{"formula": "ordered Ga0.2Al0.8N", "sg": "Imm2", "case": "-0.5% uniaxial deformation along [100]", "xc": "SG4", "elastic strain energy [meV atom⁻¹]": 0.290, "longitudinal stress in uniaxial tension (+) or compression (−) [GPa]": -1.533}